First-principles data

## Ba2CaSnTe4 (P2/m, no. 10)
DFT (PBEsol) results
softest optical mode frequency at q = 0 (negative if unstable): 39.32 cm-1
one-third of the trace of the high-frequency dielectric tensor: 8.790
n∞ (orientational average): 2.965

## Zn4Sn3GeN8 (P1), at 15 GPa
HSE12s results
softest optical mode frequency at q = 0 (negative if unstable): 105.4 cm-1

## Ge3Sn2S5Se5 (P3m1, no. 156)
r²SCAN+D3(BJ) results
softest optical mode frequency at q = 0 (negative if unstable): 13.91 cm-1

## K2NiF4-type Ca2SiO4
r²SCAN+D3(BJ) results
softest optical mode frequency at q = 0 (negative if unstable): 206.7 cm-1
one-third of the trace of the high-frequency dielectric tensor: 3.498
n∞ (orientational average): 1.870
ne − no: 0.007
measured: Ca2SiO4 (larnite): refractive index 1.715 (at 589 nm, single tabulated value); Ca2SiO4 (larnite, P21/c): size of the birefringence 0.023 (at 589 nm)

## Sb2S2Se (R-3m, no. 166), -2.25% isotropic strain within the (0001) plane
rVV10 results
softest optical mode frequency at q = 0 (negative if unstable): 53.26 cm-1

## In2Ga4AlSb7 (Imm2)
PET-OMAD-S+D3(BJ) (machine-learned potential) results
softest optical mode frequency at q = 0 (negative if unstable): 31.18 cm-1

## Zn5Ge (C2/m, no. 12)
PET-OMat-S (machine-learned potential) results
softest optical mode frequency at q = 0 (negative if unstable): 54.29 cm-1

## Mg2Si (Fm-3m), +1% biaxial strain in the (111) plane
N12 results
softest optical mode frequency at q = 0 (negative if unstable): 262.2 cm-1

## HfTi2Zn (P4/mmm, no. 123)
GAM results
softest optical mode frequency at q = 0 (negative if unstable): 123.3 cm-1

## LiAgB2O4 (I-4, no. 82)
DFT (r2SCAN) results
softest optical mode frequency at q = 0 (negative if unstable): 127.5 cm-1

## Mg2HgZnSe4 (P3m1, no. 156)
DFT (PBEsol) results
softest optical mode frequency at q = 0 (negative if unstable): 23.33 cm-1

## Hf2TiN (P6_3/mmc, no. 194)
hybrid DFT (HSE06) results
softest optical mode frequency at q = 0 (negative if unstable): 45.61 cm-1

## Nd2FeNiO6 (P4/mmm, no. 123)
PET-OMat-S (machine-learned potential) results
softest optical mode frequency at q = 0 (negative if unstable): -65.03 cm-1

## Na2SnCl4I2 (I4/mmm)
DFT (PBEsol) results
softest optical mode frequency at q = 0 (negative if unstable): -83.46 cm-1
strong-absorption onset (α = 10 μm⁻¹): 4.816 eV
spectral reflectance at 589 nm: 13.81 %
index of refraction n for 589 nm light: 2.174
optical constant k at λ = 589 nm: 0.121
index of refraction n for 193 nm light: 2.004

## SiO2 (C222_1, no. 20), uniaxially strained by +3% along [001]
DFT (r2SCAN) results
softest optical mode frequency at q = 0 (negative if unstable): 17.77 cm-1
one-third of the trace of the high-frequency dielectric tensor: 2.117
n∞ (orientational average): 1.455
measured: unstrained SiO2 (amorphous): electronic permittivity 2.25; unstrained SiO2 (quartz, P3121): refractive index 1.55 (visible range)

## Ta2ZrWC2 (P3m1, no. 156)
DFT (PBEsol) results
softest optical mode frequency at q = 0 (negative if unstable): 68.26 cm-1